Tl3OBr (#194) by r2SCAN+rVV10 => hole effective mass mh* in the (001) plane 0.34 m_0, mh* (∥ c) 0.88 m_0
indium gallium zinc oxide (#160), substitutional Pt impurity at the In site, in the growth that favours it most by r2SCAN with HSE06 band edges (remark: further charges may be stable) => ΔHf (EF = E_VBM + Eg/2) -0.14 eV